Calculated properties

According to WC, MgV2ZrO6 in R3 (non-spin-polarized) has an energy difference E − EFM (reference initialized as FM) of 303.8 meV per V atom.